First-principles data

HISS gives GdSbO4 (P2/c) a calculated bandgap of 5.48 eV.

PBEsol+D3(BJ) gives MoSi2-type AlAu2 a mean density of states in a window of roughly ±0.4 eV centred on EF of 0.237 states/eV per atom.

r2SCAN+U shifted to the HSE06 gap predicts that natrochalcite-type Ni2NaH3S2O10 has a refractive index in the long-wavelength limit of 1.66, a high-frequency relative permittivity of 2.77, a refractive index at 589 nm of 1.68, a double refraction at long wavelengths of 0.038, an optical anisotropy Δn (589 nm) of 0.040 and an Abbe number of 64.

r2SCAN+rVV10 gives CaO3 (Aea2) a net magnetization of 0.00 Bohr magnetons per atom.

r²SCAN predicts that Pb3GeO5 (P21) has a germanium 4p occupation number per atom of 1.0, a band center ε_4p − E_VBM of occupied Ge states of -4.09 eV, an oxygen 2p occupation number per atom of 5.0 and a band center ε_2p − E_VBM of occupied O states of -2.54 eV.

r2SCAN+D3(BJ) gives HfSn4S6Se4 (P3m1) (+1.5% biaxial strain in the (0001) plane, other dimensions held) a lowest Γ-point phonon frequency excluding acoustic modes (imaginary reported as negative) of 12.27 1/cm.

PET-OMAD-S (machine-learned potential) gives InIrPdCa2 (Pmmn) (SL with (m, n) = (2, 2)) a Voigt–Reuss–Hill shear modulus of 31.74 GPa, a Hill Young's modulus EH of 83.59 GPa, a Poisson's ratio (Voigt–Reuss–Hill average) of 0.317, an aggregate compressional wave velocity VP of 3.982 km s⁻¹, a S-wave velocity of the polycrystalline material of 2.061 km s⁻¹ and an elastic Debye temperature θD of 245.4 K.

r²SCAN predicts that RhLiSe2 (P-3m1) (under 4 GPa) has a C33 of 86.18 GPa, a C44 of 43.41 GPa, a Poisson's ratio (Voigt–Reuss–Hill average) of 0.277, an aggregate compressional wave velocity VP of 4.618 km s⁻¹, a S-wave velocity of the polycrystalline material of 2.563 km s⁻¹ and an elastic Debye temperature θD of 329.7 K.

r²SCAN gives ZnPd3Hf8 (P4/mmm) an intraband plasma frequency of 3.74 eV, a r.m.s. Fermi speed of 4.41 ×10⁵ m/s, a λ × ρ0 of 16.2 ×10⁻¹⁶ Ω m², a minimum plasma frequency of 3.13 eV, a largest intraband plasma frequency of 4.02 eV and a ρλ product along the best axis of 14.0 ×10⁻¹⁶ Ω m².

r2SCAN+rVV10 gives Bi2AuCa (I4/mmm) a CIE L* of 82, an a* of 0.00, a colour coordinate b* of 0.00 and a metric chroma C*ab of 0.00.

r2SCAN+rVV10 predicts that IrNiTe4 (P2/m) has a bulk modulus B of 58 GPa.

r2SCAN+rVV10 predicts that the (100) surface of GeAsSe (C2/m) (ending in Se over As) has a surface energy γ of 0.19 J/m².